Simulation summary

According to r2SCAN+rVV10, AgC6F5 (space group Cmcm, orthorhombic) has a slope of ω(P) for the highest-energy phonon of 7.9 cm-1/GPa, a Grüneisen parameter of the highest-frequency mode of 0.10, a γ_min for phonon modes with ω ≥ 50 cm-1 of -0.8 and a B of 20 GPa.
According to r2SCAN+rVV10, the 121Sb Mössbauer spectrum of BiSbF8 (space group P21/m) has a δIS (Sb, rel. to InSb) of 9.94 mm/s, an e²qQ for Sb of -1.55 mm/s, a principal component of the electric field gradient at the antimony site of 3.53 ×10²¹ V/m² and a ηQ(Sb) of 0.32.
At the r2SCAN+rVV10 with HSE06 band edges level, V_Se in CdInPSe (space group R3m, rhombohedral) (under the most favorable growth conditions for the defect) shows a ΔHf (EF = E_VBM + Eg/2) of 1.38 eV.
At the PET-OMat-S (machine-learned potential) level, Y2FeC2 (space group C2/m, monoclinic) (remark: without LO-TO splitting) shows an ω_max(Γ) of 669 cm⁻¹.
According to r²SCAN, TiVGe (space group P4/nmm, tetragonal) has a N(E) within ~0.2 eV of EF of 0.527 states/eV per atom, an intraband plasma frequency ωp (isotropic average) of 3.836 eV, an ωp (basal plane) of 4.252 eV, a Drude plasma energy ħω_p along the c axis of 2.825 eV, a (ρλ)_avg over directions of 13.60 10⁻¹⁶ Ω m² and a basal-plane ρλ of 11.65 10⁻¹⁶ Ω m².
According to r²SCAN, CeEuAu2 (space group P21/m, monoclinic) has a saturation magnetization of 0.92 T and a Fermi-level spin polarization of 31 %.
According to r2SCAN+rVV10, defect chalcopyrite CdIn2Te4 (space group I-4) (at 300 K) has a size of cubic forces relative to harmonic forces in per cent for classical thermal motion of 20, a Γ_4ph as a percentage of Γ_total for heat-carrying phonons of 13 and a percentage contribution of tunneling to thermal conductivity of 2.
At the dielectric-dependent PBE0 level, amorphous Hf0.9La0.1O1.95 on GaAs (remark: a learned potential made the glass; this method failed its lab check) shows a calculated electronic band gap of the insulating layer of 6.077 eV.
According to DD-RSH-CAM, Zn_Ag in AgZnAlF6 (space group P-31c, trigonal) has a (1+/0) level relative to the valence band maximum of 6.67 eV, a (1+/0) level's depth below the conduction band minimum of 2.01 eV, a (0/1−) level relative to the valence band maximum of 7.52 eV and a (0/1−) level's depth below the conduction band minimum of 1.17 eV.
According to r2SCAN+rVV10 with HSE06 band edges, a film of Pm-3m SrTl (100) on R3c BaB2O4 (11-20) (remark: this method failed a lab check: a barrier's change between two metals on one substrate) has an electron Schottky barrier of 2.53 eV and a hole Schottky barrier of 4.19 eV.
According to r2SCAN+U, NaFe2Mo2O8(OH)·H2O (space group Cm, monoclinic) has a me* at 16° from a of 3.7 m_0, an effective electron mass at 16° to the ab-plane normal of 6.8 m_0 and a me*[010] of 7.0 m_0.
At the r2SCAN+rVV10 level, TiTeSe (space group P2/m, monoclinic) shows a calculated band gap in the presence of spin-orbit coupling of 0.00 eV.
At the r2SCAN + SOC level, CaTi2S4 (space group C2/m, monoclinic) shows a magnetization due to electron spin of 0.16 T.
At the HSE level, KLi2VCl6 (space group R-3, rhombohedral) shows a calculated smallest valence-to-conduction band separation at the same k-point of 3.08 eV.
According to r²SCAN, CaAgPO4 (space group Cmcm, orthorhombic) has an optical permittivity ε_opt of 3.23, an ε_ionic of 6.21, a real part of the refractive index of 1.80, an optical anisotropy Δn of 0.044, a R (below Eg) of 0.081 and an αe of 9.16 Å³ per formula unit.
At the r2SCAN + SOC level, ordered Mg0.5Hg0.5SiP2 (space group I-4, tetragonal) shows an intrinsic a-axis thermopower at 900 K of -569 μV K⁻¹ and a Sc (undoped, 900 K) of -378 μV K⁻¹.